DFT results

Formula, Space group, Method, Result
Ba2LiSbO4, "P4/mmm, No. 123", SevenNet-0 (machine-learned potential), unit-cell volume 156.5 Å³; number of formula units Z 1
OsSe2, Pa-3, BEEF-vdW, volume of the conventional unit cell (Z = 4) 220.9 Å³
intermetallic InCu3, "P-6m2, No. 187", mBEEF, cell volume 57.70 Å³; number of formula units Z 1
magnesium cadmium beryllium sulfide (Mg2CdBeS4), "Pmn21, No. 31", r2SCAN+rVV10, volume of the unit cell (16 atoms) 330.6 Å³